Calculated properties

cubic Na₁₄F₁₃ [Fm3̄m]
functional: DFT (r2SCAN)
total magnetic moment per formula unit: 0.00 μB

tetragonal Lu₂Cu₂In [P4/mbm]
functional: DFT (r2SCAN)
total magnetic moment per formula unit: 0.00 μB

tetragonal Cu₄CrFeSn₂S₈ [I4̄m2]
functional: DFT (r2SCAN)
remark: another spin order may be lower
total magnetic moment per formula unit: 7.98 μB

triclinic Cs₅Ta₄ReOF₂₈ [P1]
functional: r2SCAN+rVV10
total magnetic moment per formula unit: 0.00 μB

CuFeSe2 [P-42m]
functional: vdW-DF-cx
remark: in its own antiferromagnetic order
total magnetic moment per formula unit: 0.00 μB

TaNbV2O10 [P21/c]
functional: r2SCAN+rVV10
total magnetic moment per formula unit: 0.00 μB

tetragonal Ni₂CoGe [I4/mmm]
functional: DFT (r2SCAN)
total magnetic moment per formula unit: 2.0 μB

NiAs-type CrSb [P63/mmc]
functional: r2SCAN+rVV10
remark: other calculations of this phase find no net moment
total magnetic moment per formula unit: 3.07 μB

FeCo2CSn [P4/mmm]
functional: DFT-PBE
remark: another spin order may be lower
total magnetic moment per formula unit: 2.58 μB

LiBa2PuO6 [Fm-3m]
functional: DFT (r2SCAN)
total magnetic moment per formula unit: 0.00 μB

tetragonal KWN₂ [I4̄2d]
functional: DFT (r2SCAN)
total magnetic moment per formula unit: 0.00 μB

MnPt3O6 [Cmmm]
functional: DFT-PBEsol
total magnetic moment per formula unit: 0.00 μB